DFT results

| compound | space group | method | result |
|---|---|---|---|
| WMoCo5Ir | Amm2, no. 38 | GGA-PBEsol | volume of the unit cell (Z = 2) 187.8 Å³ |
| BaZrPb6 | P4/mmm, no. 123 | GGA-PBEsol | volume of the unit cell (8 atoms) 231.5 Å³ |
| Zn2STe | R3m, no. 160 | GGA-PBE | volume of the unit cell (hexagonal axes) 295.0 Å³; number of formula units Z 3 |
| GeBi2Se2Te2 | Imm2, no. 44 | GGA-PBE | volume of the unit cell 450.9 Å³; number of formula units Z 2 |
| indium antimonide | Cmcm, no. 63 | r²SCAN | volume of the unit cell (Z = 12) 690.1 Å³ |
| MnGaSi | I4/mmm, no. 139 | r²SCAN | volume of the unit cell (Z = 4) 158.5 Å³ |
| NaAlGe | P4/nmm, no. 129 | PET-OMat-S (machine-learned potential) | volume of the unit cell (Z = 2) 130.6 Å³ |
| alpha-ThSi2-type LaSi2 | I41/amd | HSE06 | volume of the unit cell 255.5 Å³; number of formula units Z 4 |
| IrSn2 | Fm-3m, no. 225 | GGA-PBEsol | volume of the unit cell (Z = 4) 254.5 Å³ |
| CaPt3Si | I4mm | HISS | volume of the unit cell (Z = 2) 176.4 Å³ |
| SrMg3GeN4 | P4_2/m, no. 84 | r²SCAN | volume of the unit cell 469.1 Å³; number of atoms in the cell 36 |
| W6MoReSi16 | Pmma, no. 51 | r²SCAN | volume of the unit cell 640.8 Å³; number of atoms in the cell 48 |
| CdZnTe2 | R3m, no. 160 | PBE+D3(BJ) | volume of the unit cell (hexagonal axes, 12 atoms) 376.5 Å³ |
| Ni2AuIn | P4/mmm, no. 123 | r²SCAN | volume of the unit cell (4 atoms) 57.62 Å³ |
| Ti5Ni3Si8 | Pm | GGA-PBE | volume of the unit cell 222.1 Å³; number of atoms in the cell 16 |
| Ba2RuSnO6 | Fm-3m, no. 225 | MACE-MPA-0 (machine-learned potential) | volume of the unit cell 568.7 Å³; number of atoms in the cell 40; volume per atom 14.22 Å³ |
| RuFeSe4 | P2/m, no. 10 | WC | volume of the unit cell 104.9 Å³; number of formula units Z 1 |
| KRb3SeSO6 | P3m1 | r²SCAN | volume of the unit cell (Z = 1) 241.3 Å³ |
| MgZnBe2Te4 | P21 | r2SCAN+rVV10 | volume of the unit cell 420.2 Å³; number of formula units Z 2 |
| BaAg2Sn2 | I4/mmm, no. 139 | HISS | volume of the unit cell 270.6 Å³; number of atoms in the cell 10 |
| Bi5O2S5 | C2/m, no. 12 | r²SCAN | volume of the unit cell (Z = 2) 551.3 Å³; volume per atom 22.97 Å³ |
| NiPdCuIn | Pmmm, no. 47 | r²SCAN | volume of the unit cell 56.44 Å³; number of atoms in the cell 4 |
| W2CrRuN4 | P3m1, no. 156 | SevenNet-0 (machine-learned potential) | volume of the unit cell 82.24 Å³; number of atoms in the cell 8 |
| Na2ReF6 | P42/mnm | r²SCAN | volume of the unit cell 253.3 Å³; number of formula units Z 2 |